Simulation summary

Ag2BaGeS4 in #121; DFT-HSE06; calculated min. direct gap: 2.09 eV